First-principles data

At the r2SCAN meta-GGA level, AgZn2BSe4 (102) (I-42m, tetragonal) shows a surface semilocal IP of 5.59 eV and a surface electron affinity (semilocal DFT) of 3.94 eV. At the r2SCAN+rVV10 level, Mg3WN4 (110) (Pmc21, orthorhombic) shows a surface semilocal IP of 4.81 eV and a surface electron affinity (semilocal DFT) of 1.03 eV. At the r2SCAN+rVV10 level, the (010) surface of MgCdGe2N4 (Pc) (against: water) shows a surface semilocal IP of 5.81 eV and a surface electron affinity (semilocal DFT) of 3.52 eV.